Calculated properties

Calculations on DyPt2Si2 in P4/nmm with r2SCAN yield an unscreened free-carrier plasma energy ħω_p of 5.09 eV, a lowest principal unscreened plasma frequency of 4.04 eV, a lowest plasmon energy of 18.74 eV, a Q_LSP (−ε′/ε″) at 633 nm of 0.22, a percentage of solar radiation absorbed by an opaque slab of 44 % and a daylight transmittance of a 10 nm film of 40 %.

With r2SCAN, we obtain for Sc3Rh5Pd2P2 in I4/mmm an unscreened free-carrier plasma energy ħω_p of 3.68 eV, a lowest principal unscreened plasma frequency of 3.07 eV, a lowest plasmon energy of 8.21 eV, a percentage of solar radiation absorbed by an opaque slab of 43 %, a daylight transmittance of a 10 nm film of 20 % and an energy width ΔE of the hyperbolic window of 0.00 eV.

Calculations on ZrCrP in P4/nmm with r2SCAN yield an unscreened free-carrier plasma energy ħω_p of 2.22 eV, a lowest plasmon energy of 19.45 eV, a percentage of solar radiation absorbed by an opaque slab of 43 %, a daylight transmittance of a 10 nm film of 22 %, an energy width ΔE of the hyperbolic window of 0.00 eV and a mean imaginary dielectric constant ε₂ due to interband transitions at wavelengths of 800 to 2500 nm of 43.

With r2SCAN+U+rVV10, we obtain for MnSbF2 in R-3m an unscreened free-carrier plasma energy ħω_p of 6.56 eV, a lowest principal unscreened plasma frequency of 0.12 eV, a lowest plasmon energy of 6.15 eV, an onset of interband transitions of 1.92 eV, a Q_LSP (−ε′/ε″) at 633 nm of 0.25 and a percentage of solar radiation absorbed by an opaque slab of 39 %.